Computed values

* Sr2IrCuN2 in Pmmm: HSE06 cell volume V 108.4 Å³, number of atoms in the cell 6
* Pd2Co3NiO6 in C2/m: PBE volume of the conventional unit cell (24 atoms) 246.4 Å³
* Ag4 Au1 in I4/mmm, no. 139: PBEsol unit cell volume 167.0 Å³, number of atoms in the cell 10
* Ir8 Pt1 in I4/mmm, no. 139: GFN1-xTB (tight binding) unit cell volume 281.3 Å³, number of atoms in the cell 18
* Zn2Te3O8 in C2/c: r2SCAN volume of the unit cell (Z = 4) 769.1 Å³, volume per atom 14.79 Å³
* Sn2GeSiO8 in C2/m: PET-OMAD-S (machine-learned potential) volume of the conventional unit cell 248.2 Å³, number of formula units Z 2
* NdRu2O5 in Cmcm: r2SCAN conventional cell volume (32 atoms) 384.0 Å³, volume per atom 12.00 Å³
* Pt2 Rh7 in C2/m, no. 12: rev-vdW-DF2 volume of the conventional unit cell (18 atoms) 254.9 Å³
* Ga2 Nb1 O8 Ta1 in Cm, no. 8: SevenNet-0+D3(BJ) (machine-learned potential) unit-cell volume (24 atoms) 306.0 Å³
* Ca2 I1 Sb1 in Pnma, no. 62: r2SCAN cell volume 547.5 Å³, number of formula units Z 4, volume per atom 34.22 Å³
* Ba1 In2 in P6$_{3}$/mmc, no. 194: MACE-MPA-0 (machine-learned potential) unit-cell volume 190.6 Å³, number of formula units Z 2, volume per atom 31.77 Å³
* Hf3 N4 Zr1 in C2/m, no. 12: PBEsol volume of the unit cell 183.1 Å³, number of formula units Z 2